CaSnS3 in R-3 | r²SCAN | calcium phonon band centre 175 cm-1 | tin phonon band centre 134 cm-1 | sulfur phonon band centre 228 cm-1
SrNiTi(PO4)3 in R3 | r²SCAN+U (remark: has imaginary modes; without LO-TO splitting) | highest-frequency Γ mode without LO–TO splitting 1185 cm-1
Y3Sc3CuTe2 in P-62m, hexagonal | r²SCAN | Y 4d PDOS at EF (states/eV/Y atom) 0.92 | Sc 3d PDOS at EF (states/eV/Sc atom) 1.78 | Cu 3d PDOS at EF (states/eV/Cu atom) 0.17 | Te 5s PDOS at EF (states/eV/Te atom) 0.005 | Te 5p PDOS at EF (states/eV/Te atom) 0.057
TiN(100) [Fm-3m] on CoCr2O4(100) [Fd-3m] | r²SCAN+rVV10 (remark: this method failed a lab check: work of separation) | work of separation (WoS) 2.21 J/m²
Cd4PbS3Te2 in R3m | PBEsol (remark: doubtful: the gap is so narrow that the bands may be inverted) | effective mass of electrons 0.13 m₀
Fr2NaYbI6 in Fm-3m, cubic | HSE06 | computed band gap 1.42 eV
Co2Ni3 in I4/mmm | PBEsol | computed band gap 0.00 eV
Y2SnSe4 in C2/m, monoclinic, free carriers (electrons) | r²SCAN+SOC (remark: The undoped crystal's own electrons and holes change the coefficient by 10 μV/K or more up to 10¹⁸ per cm³ at 900 K, and the second set's often at heavier doping and lower temperature too. Those values hang on the gap, and on giving electrons and holes the same relaxation time. r2SCAN usually makes a gap too narrow. HSE06 gives these bands a gap of 1.20 eV) | S (300 K, doping 1e+18 cm⁻³) -546 μV K⁻¹ | S (300 K, doping 1e+19 cm⁻³) -349 μV K⁻¹ | S (300 K, doping 1e+20 cm⁻³) -164 μV K⁻¹ | S (300 K, doping 1e+21 cm⁻³) -38 μV K⁻¹
Ca2Cu2HfS5 in C2/m, monoclinic | HSE06 | computed band gap 0.97 eV
FrSH in I4/m | r²SCAN+rVV10 | in-plane (ab) hole effective mass 3.1 m₀ | c-axis hole mass mh,c 1.0 m₀
Ca2PtN2 (010) surface in Immm, orthorhombic | r²SCAN | work function Φ 3.60 eV
Cu2TiV3(PO4)6 in P1, triclinic | r²SCAN+U | Cu 3d PDOS at EF (states/eV/Cu atom) 1.51 | Ti 3d PDOS at EF (states/eV/Ti atom) 0.028 | V 3d PDOS at EF (states/eV/V atom) 0.68 | P 3p PDOS at EF (states/eV/P atom) 0.012 | O 2p PDOS at EF (states/eV/O atom) 0.046
Sc6RuGa2 in P-62m, hexagonal | r²SCAN (remark: metallic, and in good metals electrons carry most of the heat) | Pugh ratio (K/G) 2.14 | compressional wave velocity 5.35 km/s | speed of sound (transverse waves) 2.87 km/s | Debye sound velocity vD 3.21 km/s | Debye temperature TD 348 K | minimum lattice thermal conductivity 0.82 W m⁻¹ K⁻¹
SrTiF5 in C2/c, monoclinic | r²SCAN+U | size of the Ti NMR quadrupolar coupling CQ 22.8 MHz | highest nuclear quadrupole resonance frequency of titanium 4.86 MHz
CaCu4Ag8 in I4/mmm, tetragonal | r²SCAN | calcium electric field gradient (Vzz) -0.26 ×10²¹ V/m² | η of the EFG at Ca 0.00 | size of the Ca NMR quadrupolar coupling CQ 0.260 MHz | highest nuclear quadrupole resonance frequency of calcium 0.056 MHz | copper electric field gradient (Vzz) -2.73 ×10²¹ V/m² | η of the EFG at Cu 0.92
Sb3NS3 in P63/m, hexagonal | r²SCAN+rVV10 | antimony electric field gradient (Vzz) -30.0 ×10²¹ V/m² | η of the EFG at Sb 0.16 | size of the Sb NMR quadrupolar coupling CQ 394 MHz | highest nuclear quadrupole resonance frequency of antimony 118 MHz | nitrogen electric field gradient (Vzz) -5.35 ×10²¹ V/m² | η of the EFG at N 0.00